[PET-OMAD-S (machine-learned potential)] AgCdC12 (P6/mmm, hexagonal): cell volume V = 201.4 Å³, number of formula units Z = 1, volume per atom = 14.39 Å³